With HSE06 hybrid DFT, we obtain for V on La's site in amorphous La2O3 (mean over sites) (remark: this method failed its lab check; a learned potential made the glass) an effective electron–electron correlation energy U (charge state +1) of 0.72 eV and an effective electron–electron correlation energy U (charge state 0) of 0.82 eV.
Calculations on interstitial O in amorphous GeO2 (mean over sites) with HSE06 hybrid DFT (remark: this method failed its lab check; a learned potential made the glass) yield an effective electron–electron correlation energy U (charge state 0) of 2.12 eV and an effective electron–electron correlation energy U (charge state -1) of -0.72 eV.
With HSE06 hybrid DFT, we obtain for Pb substituting for Zr in amorphous ZrO2 (averaged over sites) (remark: this method failed its lab check; a learned potential made the glass) an effective electron–electron correlation energy U (charge state -1) of -0.60 eV.
Calculations on Ta on Zr's site in amorphous Zr2Al2O7 (mean over sites) with HSE06 hybrid DFT (remark: this method failed its lab check; a learned potential made the glass) yield an effective electron–electron correlation energy U (charge state 0) of 0.74 eV.
Calculations on electrons trapped by the film itself in amorphous ZrSiO4 (averaged over sites) with HSE06 hybrid DFT (remark: this method failed its lab check; a learned potential made the glass) yield an effective electron–electron correlation energy U (charge state -1) of 0.18 eV.
Calculations on interstitial Al in amorphous HfSiO4 (mean over sites) with HSE06 hybrid DFT (remark: this method failed its lab check; a learned potential made the glass) yield an effective electron–electron correlation energy U (charge state +2) of -0.47 eV.
Calculations on H substituting for O in amorphous La2Si2O7 (averaged over sites) with HSE06 hybrid DFT (remark: this method failed its lab check; a learned potential made the glass) yield an effective electron–electron correlation energy U (charge state 0) of -1.29 eV.
Calculations on a vacant Sr site in amorphous SrTiO3 (averaged over sites) with HSE06 hybrid DFT (remark: this method failed its lab check; a learned potential made the glass) yield an effective electron–electron correlation energy U (charge state -1) of -0.67 eV.
With HSE06 hybrid DFT, we obtain for Pt substituting for Al in amorphous Al2O3 (averaged over sites) (remark: this method failed its lab check; a learned potential made the glass) an effective electron–electron correlation energy U (charge state 0) of 0.79 eV, an effective electron–electron correlation energy U (charge state -1) of 1.89 eV and an effective electron–electron correlation energy U (charge state -2) of -0.24 eV.